First-principles data

a-Si4N2O5, Pt_Si, arithmetic mean over sites / HSE06 hybrid DFT (remark: this method failed its lab check in oxides; a learned potential made the glass; HSE06 spreads holes too much in silica; only 3 of 6 sites gave a value) / effective correlation energy U for charge state 0: 1.94 eV
a-Al2HfO5, v_Al, arithmetic mean over sites / HSE06 hybrid DFT (remark: this method failed its lab check; a learned potential made the glass) / effective correlation energy U for charge state -2: -0.15 eV